DFT results

Q: What does r2SCAN+rVV10 give for monoclinic CoTa2S6 [C2/m]?
A: The Ta quadrupolar coupling constant C_Q (absolute value) is 1169 MHz and the position of the highest-frequency peak in the tantalum NQR spectrum is 242 MHz.

Q: What does GGA-PBEsol give for Ti5Pd [Cmmm]?
A: The softest optical mode frequency at q = 0 (negative if unstable) is 74.33 cm^-1.

Q: What does RPA@r2SCAN give for cubic W3Hg [Pm-3n] (remark: doubtful: it includes the strain energy of another functional's geometry)?
A: The formation energy per atom is 0.59 eV atom⁻¹.

Task: estimate the MS-B86bl result for Ta4Au [Fmmm] (+1.6% biaxial strain in the (001) plane).
Answer: calculated bandgap 0.00 eV

Q: What does r2SCAN+U give for triclinic Ba3Fe6O6(AsO3)2(AsO4)2 [P-1]?
A: The calculated density is 4.58 g/cm^3 and the decomposition energy (negative if stable) is 111 meV atom⁻¹.

Task: estimate the r2SCAN+rVV10 with HSE06 band edges result for the Mg_Be defect in monoclinic MgBe2Te3 [Cc] (site 4a at 0.5 0.24 0.99, in the growth that favours it most).
Answer: formation energy with the Fermi level at midgap 0.17 eV

Q: What does r2SCAN with HSE06 band edges give for the Ag_Sn defect in monoclinic AgSnO(AsO4) [C2/c] (in equilibrium with the phases into which the crystal would decompose)?
A: The E_form at the VBM (q = -2) is 5.66 eV.

Task: estimate the r2SCAN meta-GGA result for the (1 0 0) triclinic BaP8 surface [P-1] (terminated by P over P, from the bulk band edges).
Answer: surface ionisation energy 4.68 eV

Task: estimate the GGA-PBEsol result for monoclinic Ba2BiSbO6 [C2/m].
Answer: formation energy per atom -2.11 eV atom⁻¹

Q: What does r2SCAN+rVV10 give for rhombohedral CsCeS2 [R-3m]?
A: The calculated bandgap is 0.65 eV.

Task: estimate the r2SCAN+rVV10 result for monoclinic BiMg2Se3F [P2/c] (no spin).
Answer: calculated density 5.68 g/cm^3 and energy of cohesion 3.72 eV atom⁻¹

Task: estimate the GGA-PBEsol result for monoclinic Sr3VO4 [P2/c].
Answer: bulk modulus K 107 GPa